Calculated properties

| Formula | Symmetry | lab value | Method | Energy above hull [meV/atom] | Cohesive energy [eV/atom] | States at Fermi level [per eV per atom] | Unenhanced Sommerfeld coefficient [mJ/(mol K²)] | Density [g/cm³] |
|---|---|---|---|---|---|---|---|---|
| monoclinic Al9 Pd3 Y2 | C2/c, no. 15 | - | r²SCAN | 15 | 4.50 | 0.44 | 14.4 | 5.17 |
| orthorhombic Co1 Fe1 | Imma, no. 74 | Co1 Fe1 (phase not stated): density 8.3 g/cm³ (Permendur, nominal 50% Co) | r²SCAN | 54 | 4.86 | 0.46 | 2.16 | 8.37 |